Simulation summary

compound & space group & method & remark & excess enthalpy over a mechanical mixture of I-4 AgInSnTe$_{4}$ and I-4 AgInSnSe$_{4}$ [meV atom⁻¹] \\
\hline
AgInSnTe2Se2 & P1 & SCAN & doubtful: it includes the strain energy of another functional's geometry & 6.048 \\